hybrid DFT (HSE06) run on MoSb₂ (Cmc2₁, No. 36) finished: computed band gap with SOC = 0.00 eV
DFT (r2SCAN) run on Hf₃Co₇Ni₂ (R3̄m, No. 166) finished: computed band gap with SOC = 0.00 eV
r2SCAN+rVV10 run on Ba₂Au₂BiAs (P6̄m2, No. 187) finished: computed band gap with SOC = 0.00 eV
hybrid DFT (HSE06) run on Y₃TeO₇ (Cmcm, No. 63) finished: computed band gap with SOC = 0.00 eV
DFT (r2SCAN) run on TaRh₂Cu (Fm3̄m, No. 225) finished: computed band gap with SOC = 0.00 eV
DFT (r2SCAN) run on Tl₄PbPu₃O₁₂ (Im3̄m, No. 229) finished: computed band gap with SOC = 0.18 eV
DFT (r2SCAN) run on Ta₂V₃Ge (R3̄m, No. 166) finished: computed band gap with SOC = 0.00 eV
hybrid DFT (HSE06) run on W(S₁₋ₓOₓ)₂ (x = 0.064) (R3m, No. 160), statistically disordered mixed crystal finished: computed band gap with SOC = 1.53 eV, computed min. direct Eg (sampled k-points) = 2.39 eV, computed bandgap bowing coefficient b = 0.33 eV, Eg bowing b including spin-orbit effects = 0.21 eV
hybrid DFT (HSE06) run on Bi2Nb3Se6 (P63/mcm) finished: computed band gap with SOC = 0.00 eV
DFT (r2SCAN) run on Y₃AuN (Pm3̄m, No. 221) finished: computed band gap with SOC = 0.00 eV
HSEsol run on Al₃₁Bi₂Sb₁₅As₁₆ (C2, No. 5) finished: computed band gap with SOC = 0.53 eV, ρ = 4.31 g/cm³, energy above the lowest-energy combination of other phases = 59 meV per atom
hybrid DFT (HSE06) run on HfₓZr₁₋ₓSe₂ (x = 0.111) (P3̄m1, No. 164), statistically disordered mixed crystal finished: computed band gap with SOC = 0.83 eV, computed min. direct Eg (sampled k-points) = 1.84 eV, computed bandgap bowing coefficient b = 0.08 eV